C₃HfTi₂ (P-3m1, #164) | PBE | unit-cell volume: 65.97 Å³ | number of atoms in the cell: 6
Hf2TaWC4 (Cmmm) | PBEsol | unit-cell volume: 180.3 Å³ | number of formula units Z: 2
SmAlO3 (Pnma) | r2SCAN0 | unit-cell volume: 205.2 Å³ | number of atoms in the cell: 20
Al₂SiTi (I4/mmm, #139) | r²SCAN | unit-cell volume (Z = 2): 118.5 Å³
HgTe (P63/mmc) | PET-MAD-S 1.6 (machine-learned potential) | unit-cell volume (4 atoms): 115.6 Å³ | volume per atom: 28.90 Å³
As₃Ga₄Sb (P-43m, #215) | GFN1-xTB (tight binding) | unit-cell volume: 202.6 Å³ | number of formula units Z: 1
AlAsGa₄N₄ (I-4m2, #119) | HISS+SOC | unit-cell volume: 254.5 Å³ | number of formula units Z: 2
LiMgPdSn (F-43m, #216) | r²SCAN | unit-cell volume: 269.6 Å³ | number of formula units Z: 4
In₂STe₂ (Imm2, #44) | PET-OMAD-S (machine-learned potential) | unit-cell volume: 317.3 Å³ | number of formula units Z: 2 | volume per atom: 31.73 Å³
CaGa₂Mg (Fm-3m, #225) | PET-OMAD-S (machine-learned potential) | unit-cell volume (Z = 4): 326.8 Å³
InNaTe₂ (I4/mcm, #140) | r²SCAN | unit-cell volume: 509.3 Å³ | number of atoms in the cell: 16 | volume per atom: 31.83 Å³
FeIn2Si (P42/mnm) | r²SCAN | unit-cell volume: 309.4 Å³ | number of atoms in the cell: 16 | volume per atom: 19.34 Å³
Al₄Cu₃ (R-3m, #166) | PET-OMat-S (machine-learned potential) | unit-cell volume (hexagonal axes, 21 atoms): 294.8 Å³
Au₂Zr (I4/mmm, #139) | MACE-MPA-0 (machine-learned potential) | unit-cell volume (Z = 2): 115.4 Å³
LaZn (Pm-3m, #221) | WC | unit-cell volume: 50.05 Å³ | number of formula units Z: 1
Al₆PdY₂ (P-3m1, #164) | PBEsol | unit-cell volume (Z = 1): 168.0 Å³
AgIn₃P₂Se₂ (P-4m2, #115) | r2SCAN+rVV10 | unit-cell volume: 212.2 Å³ | number of formula units Z: 1
CuSiO₃·H₂O dioptase | vdW-DF-cx | unit-cell volume (hexagonal axes): 1437 Å³ | number of atoms in the cell: 144
C₃Mg₂ (C2/m, #12) | r²SCAN | unit-cell volume: 108.4 Å³ | number of atoms in the cell: 10 | volume per atom: 10.84 Å³
Fe₅Rh (C2/m, #12) | HSE06 | unit-cell volume: 153.0 Å³ | number of formula units Z: 2 | volume per atom: 12.75 Å³
CdEuP₂Zn (P3m1, #156) | MACE-MPA-0 (machine-learned potential) | unit-cell volume: 108.6 Å³ | number of formula units Z: 1 | volume per atom: 21.73 Å³
PdSi₂ (C2/m, #12) | OFR2 | unit-cell volume: 185.6 Å³ | number of formula units Z: 4 | volume per atom: 15.47 Å³
BaSr4 (R-3m) | PBEsol | unit-cell volume (hexagonal axes): 799.3 Å³ | number of formula units Z: 3
In4AlSb2P3 (Cm) | r²SCAN | unit-cell volume: 560.0 Å³ | number of atoms in the cell: 20
LaPdGa3 (I4mm) | r²SCAN | unit-cell volume: 200.3 Å³ | number of formula units Z: 2
CCo₂Nd₂Si (Immm, #71) | PBE | unit-cell volume (12 atoms): 213.7 Å³ | volume per atom: 17.81 Å³
As₃In₄K₄P (P1, #1) | PET-MAD-S 1.6+D3(BJ) (machine-learned potential) | unit-cell volume: 358.8 Å³ | number of atoms in the cell: 12
Ni₇Ta (P-6m2, #187) | r²SCAN | unit-cell volume: 90.08 Å³ | number of formula units Z: 1 | volume per atom: 11.26 Å³
Li₂S (P4₂/mnm, #136) | r2SCAN+rVV10 | unit-cell volume (Z = 2): 107.7 Å³
CuFeNi₅ (Imm2, #44) | SevenNet-0 (machine-learned potential) | unit-cell volume: 152.7 Å³ | number of formula units Z: 2
Ba₃OSi (R-3, #148) | r²SCAN | unit-cell volume (hexagonal axes): 1010 Å³ | number of atoms in the cell: 30
Se₄SnTa₂ (Imm2, #44) | r2SCAN+rVV10 | unit-cell volume (Z = 2): 328.3 Å³ | volume per atom: 23.45 Å³